First-principles data

r²SCAN predicts that KTl₄F₅ (No. 87) has a formation energy of -2.06 eV/atom.
r²SCAN predicts that Au₅In₄Ga (No. 1) has a formation energy of -0.21 eV/atom.
r²SCAN predicts that Ba₂Pt₆GaB (No. 166) has a formation energy of -0.73 eV/atom.
r²SCAN predicts that Ta₃CS₃ (No. 11) has a formation energy of -1.03 eV/atom.
HSE06+D3(BJ) gives C₂ZnN₂Se₂ (No. 14) (remark: doubtful: it includes the strain energy of another functional's geometry) a formation energy of 0.28 eV/atom.
r²SCAN gives Zr₃Te (No. 223) a formation energy of -0.42 eV/atom.
r²SCAN predicts that YAgSi2 (Cmcm) has a formation energy of -0.49 eV/atom.
r²SCAN gives Mg₃B₄O (No. 164) a formation energy of -0.88 eV/atom.